DFT results

## PbSb2Te4 (#166)
r2SCAN+rVV10 results
remark: without LO-TO splitting
top optical phonon: 166 cm⁻¹

## ordered Mg0.2Zn0.8Te (#160)
MACE-MPA-0+D3(BJ) (machine-learned potential) results
remark: without LO-TO splitting
top optical phonon: 273 cm⁻¹

## α-Mg
PET-OMAD-S (machine-learned potential) results
remark: without LO-TO splitting
top optical phonon: 250 cm⁻¹
experiment: highest zone-centre phonon = 7.23 THz (hcp, 290 K, Γ3+ mode, from force-constant fit to measured phonon data)

## NiCuSn (#156)
GGA-PBEsol results
remark: without LO-TO splitting
top optical phonon: 229 cm⁻¹

## InAl2PAs2 (I-4m2)
GGA-PBEsol results
remark: without LO-TO splitting
top optical phonon: 397 cm⁻¹

## Zn2AsI (#156)
LDA results
remark: without LO-TO splitting
top optical phonon: 273 cm⁻¹

## Pb2SnSe2Te (#139)
PET-MAD-S 1.6 (machine-learned potential) results
remark: without LO-TO splitting
top optical phonon: 109 cm⁻¹

## hcp Ag (#194), uniaxial strain ∥ [1-100]: +3%
r²SCAN results
remark: without LO-TO splitting
top optical phonon: 166 cm⁻¹

## PdOsAs2Se2 (#4)
r2SCAN+rVV10 results
remark: without LO-TO splitting
top optical phonon: 287 cm⁻¹

## Cs2MgF4 (#139)
r²SCAN results
remark: without LO-TO splitting
top optical phonon: 465 cm⁻¹

## B2 RuAl, under 2.5 GPa
WC results
remark: without LO-TO splitting
top optical phonon: 326 cm⁻¹

## GaGeBr5 (#2)
r2SCAN+D4 results
remark: without LO-TO splitting
top optical phonon: 306 cm⁻¹